Simulation summary

| Crystal | Space group | Case | Functional | Result | observed |
|---|---|---|---|---|---|
| Ca9Ge3N2 | P-3m1 | (10-11) surface, ending in Ca6N2 over Ca3Ge3 and, on the other side, ending in Ca3Ge3 over Ca6N2 | r2SCAN | mean E<sub>surf</sub> 0.81 J/m²; mean tensile surface stress τ (in-plane average) -0.1 N/m | - |
| inverse perovskite Sc<sub>3</sub>InN(111) | - | top layer N, then Sc<sub>3</sub>In and, on the other side, top layer Sc<sub>3</sub>In, then N | r2SCAN | mean E<sub>surf</sub> 1.82 J/m²; mean tensile surface stress τ (in-plane average) 0.2 N/m | - |
| Nb2Rh2GaSb | I-42d | (101) surface, ending in half a plane of Rh over NbSb, Rh and NbGa | r2SCAN | mean E<sub>surf</sub> 2.09 J/m²; mean tensile surface stress τ (in-plane average) 3.0 N/m | - |
| Rb<sub>2</sub>Be<sub>2</sub>Si<sub>2</sub>O<sub>7</sub>(010) | #34 | top layer Rb<sub>2</sub>O, then Si and, on the other side, top layer Si, then Be<sub>2</sub>O<sub>6</sub> | r2SCAN | mean E<sub>surf</sub> 0.80 J/m²; E<sub>SS</sub> − E<sub>V</sub> (filled surface states) 0.90 eV; mean tensile surface stress τ (in-plane average) -0.1 N/m | - |
| Cu<sub>3</sub>GaAl<sub>2</sub>Se<sub>6</sub>(111) | #5 | top layer 3 Se, then 3 Al, 3 Se and Ga<sub>2</sub>Al and, on the other side, top layer 3 Cu, then 3 Se, 3 Cu, 3 Se and Ga<sub>2</sub>Al | r2SCAN | mean E<sub>surf</sub> 0.49 J/m²; mean tensile surface stress τ (in-plane average) 0.0 N/m | - |
| Rh2FeSn | I4/mmm | (101) surface, ending in Sn over Rh and, on the other side, ending in Rh over Fe | r2SCAN | mean E<sub>surf</sub> 2.02 J/m²; mean tensile surface stress τ (in-plane average) 3.5 N/m | - |
| tetragonal strontium zirconium trioxide(001) | #140 | top layer ZrO<sub>2</sub>, then SrO and, on the other side, top layer SrO, then ZrO<sub>2</sub> | r2SCAN | mean E<sub>surf</sub> 1.27 J/m²; E<sub>SS</sub> − E<sub>V</sub> (filled surface states) 0.78 eV; mean tensile surface stress τ (in-plane average) 0.7 N/m | - |
| HfZr<sub>3</sub>N(001) | #31 | top layer a half layer of N, then HfZr<sub>3</sub> | r2SCAN | mean E<sub>surf</sub> 2.09 J/m²; mean tensile surface stress τ (in-plane average) 1.2 N/m | - |
| 24R-carborundum(10-11) | #160 | top layer C, then Si, C, Si and C and, on the other side, top layer Si, then C, Si, C and Si | r2SCAN | mean E<sub>surf</sub> 3.59 J/m²; mean tensile surface stress τ (in-plane average) -0.2 N/m | SiC (phase not stated): mean surface energy 2.8 J/m² (ceramic) |
| V<sub>5</sub>Ge(010) | #65 | top layer V, then V and V and, on the other side, top layer VGe, then V | r2SCAN | mean E<sub>surf</sub> 2.05 J/m²; mean tensile surface stress τ (in-plane average) 1.8 N/m | - |
| Ba7SrPd3 | Cm | (20-1) surface, ending in 3 Ba over Sr and, on the other side, ending in 4 Ba over 3 Pd | r²SCAN+rVV10 | mean E<sub>surf</sub> 0.30 J/m²; E<sub>cleav</sub> 37.0 meV/Å^2; mean tensile surface stress τ (in-plane average) -0.2 N/m | - |
| ordered Fe<sub>3</sub>Ga<sub>0.5</sub>Al<sub>0.5</sub>(001) | #123 | top layer FeGa, then 2 Fe and, on the other side, top layer 2 Fe, then FeAl | r2SCAN | mean E<sub>surf</sub> 2.21 J/m²; mean tensile surface stress τ (in-plane average) 2.2 N/m | - |
| Ca2RhZn3 | R-3m | (0001) surface, ending in Ca over Rh and, on the other side, ending in 3 Zn over Ca | r2SCAN | mean E<sub>surf</sub> 1.09 J/m²; mean tensile surface stress τ (in-plane average) 0.6 N/m | - |
| perovskite-type SmRh<sub>3</sub>B(100) | - | top layer SmRh, then Rh<sub>2</sub>B and, on the other side, top layer Rh<sub>2</sub>B, then SmRh | r2SCAN | mean E<sub>surf</sub> 2.13 J/m²; mean tensile surface stress τ (in-plane average) 1.8 N/m | - |
| YB<sub>2</sub>C<sub>2</sub>(100) | #127 | top layer Y, then B and, on the other side, top layer B, then C | r2SCAN | mean E<sub>surf</sub> 2.42 J/m²; mean tensile surface stress τ (in-plane average) 0.2 N/m | - |
| SnP2N4 | Cmm2 | (110) surface, ending in half a plane of Sn2N4 over 2 N and, on the other side, ending in half a plane of Sn2N4 over 2 P | r2SCAN | mean E<sub>surf</sub> 1.49 J/m²; E<sub>SS</sub> − E<sub>V</sub> (filled surface states) 0.18 eV; empty surface state depth below E<sub>C</sub> 1.38 eV; mean tensile surface stress τ (in-plane average) -0.2 N/m | - |
| Bi<sub>7</sub>Nb<sub>3</sub>O<sub>18</sub>(010) | #1 | top layer O, then BiO and, on the other side, top layer O, then NbO | r2SCAN | mean E<sub>surf</sub> 0.63 J/m²; mean tensile surface stress τ (in-plane average) 0.2 N/m | - |
| Ca<sub>2</sub>LaCu<sub>6</sub>(0001) | #191 | top layer Ca<sub>2</sub>La, then 6 Cu and, on the other side, top layer 6 Cu, then Ca<sub>2</sub>La | r2SCAN | mean E<sub>surf</sub> 1.05 J/m²; mean tensile surface stress τ (in-plane average) 0.4 N/m | - |
| BaPr2MnS5 | I4/mcm | (101) surface, ending in S over BaMn and, on the other side, ending in Pr over S | r2SCAN | mean E<sub>surf</sub> 0.81 J/m²; E<sub>SS</sub> − E<sub>V</sub> (filled surface states) 0.13 eV; mean tensile surface stress τ (in-plane average) 0.3 N/m | - |
| MgCr2S4 | Fd-3m | (100) surface, ending in half a plane of Mg over 2 S | r2SCAN | mean E<sub>surf</sub> 0.78 J/m²; E<sub>SS</sub> − E<sub>V</sub> (filled surface states) 0.51 eV; empty surface state depth below E<sub>C</sub> 0.18 eV; mean tensile surface stress τ (in-plane average) 0.9 N/m | - |
| CuZn<sub>2</sub>GaTe<sub>4</sub>(110) | #121 | top layer CuGaTe<sub>2</sub>, then Zn<sub>2</sub>Te<sub>2</sub> and, on the other side, top layer Zn<sub>2</sub>Te<sub>2</sub>, then CuGaTe<sub>2</sub> | r²SCAN+rVV10 | mean E<sub>surf</sub> 0.47 J/m²; mean tensile surface stress τ (in-plane average) 0.3 N/m | - |